| Crystal | Space group | Theory | Result |
|---|---|---|---|
| monoclinic Cu$_6$Se$_2$S | C2/m | DFT (r2SCAN) | sunlight absorbed by an opaque piece 62 %; daylight through a 10 nm film 32 %; width of hyperbolic range 0.00 eV; mean interband ε2 from 800 to 2500 nm 5.2 |
| orthorhombic CeMnH$_5$ | Cmcm | DFT (r2SCAN) | sunlight absorbed by an opaque piece 72 %; daylight through a 10 nm film 64 %; width of hyperbolic range 0.00 eV; mean interband ε2 from 800 to 2500 nm 11 |
| tetragonal Ca$_5$Si$_3$ | I4/mcm | DFT (r2SCAN) | sunlight absorbed by an opaque piece 57 %; daylight through a 10 nm film 22 %; width of hyperbolic range 0.00 eV; mean interband ε2 from 800 to 2500 nm 6.2 |
| cubic TaCrMnGa | F$\bar{4}$3m | DFT (r2SCAN) | sunlight absorbed by an opaque piece 47 %; daylight through a 10 nm film 14 %; mean interband ε2 from 800 to 2500 nm 25 |
| LuPdAs | P-62m | DFT (r2SCAN) | sunlight absorbed by an opaque piece 56 %; daylight through a 10 nm film 28 %; width of hyperbolic range 0.10 eV; mean interband ε2 from 800 to 2500 nm 11 |
| cubic Si$_7$C | P$\bar{4}$3m | DFT (r2SCAN) | sunlight absorbed by an opaque piece 65 %; daylight through a 10 nm film 54 %; mean interband ε2 from 800 to 2500 nm 1.4 |
| tetragonal Ac$_2$Sc$_2$Ge$_2$C | I4/mmm | DFT (r2SCAN) | sunlight absorbed by an opaque piece 54 %; daylight through a 10 nm film 35 %; width of hyperbolic range 0.00 eV; mean interband ε2 from 800 to 2500 nm 20 |
| Ag2AuSbSe4 | I-4 | r2SCAN+rVV10 | sunlight absorbed by an opaque piece 68 %; daylight through a 10 nm film 54 %; width of hyperbolic range 0.00 eV; mean interband ε2 from 800 to 2500 nm 11 |
| CuSbSe | Pnma | DFT (r2SCAN) | sunlight absorbed by an opaque piece 60 %; daylight through a 10 nm film 34 %; width of hyperbolic range 0.00 eV; mean interband ε2 from 800 to 2500 nm 9.0 |
| hexagonal titanium monoxide | P$\bar{6}$m2 | r2SCAN+U | sunlight absorbed by an opaque piece 50 %; daylight through a 10 nm film 15 %; width of hyperbolic range 1.07 eV; mean interband ε2 from 800 to 2500 nm 10 |
| hexagonal SrAuBi | P6$_3$/mmc | r2SCAN+rVV10 | sunlight absorbed by an opaque piece 52 %; daylight through a 10 nm film 17 %; width of hyperbolic range 0.00 eV; mean interband ε2 from 800 to 2500 nm 9.1 |
| tetragonal ordered HgTe$_{0.5}$S$_{0.5}$ | P$\bar{4}$m2 | r2SCAN+rVV10 | sunlight absorbed by an opaque piece 69 %; daylight through a 10 nm film 49 %; width of hyperbolic range 0.00 eV; mean interband ε2 from 800 to 2500 nm 4.4 |